We ran DFT-PBEsol on the (100) surface plane of RuYSi (P4/nmm, #129) (film thickness 14.6 Å) and found that its WF is 3.83 eV.

We ran DFT (r2SCAN) on the (01-12) surface plane of Rh3Y (R-3m, #166) and found that its WF is 4.07 eV.

When the (001) surface of Ir6NiGa5 (Immm) (19.1 Å film) is calculated with DFT (r2SCAN) (remark: doubtful), the WF is 5.13 eV.

We ran DFT (r2SCAN) on the (100) surface of Heusler YAu2In (Fm-3m) (ending in YIn over 2 Au) and found that its WF is 3.49 eV.

When the (10-10) surface plane of Cu4Hf3Si2 (P-62m, #189) (film thickness 21.6 Å) is calculated with DFT (r2SCAN), the WF is 3.49 eV.

When the (100) surface plane of Rh5TiMg2B2 (P4/mbm, #127) (outermost layer Mg, subsurface Rh) is calculated with DFT (r2SCAN), the WF is 4.15 eV.

We ran DFT (r2SCAN) on the (10-11) surface plane of C36 Zn2Hf (P6_3/mmc, #194) (outermost layer Zn2Hf, subsurface Zn) and found that its WF is 4.29 eV.

We ran DFT (r2SCAN) on the (001) surface of Cr2P5O16 (P2/c) (ending in O over O and P) and found that its WF is 8.27 eV.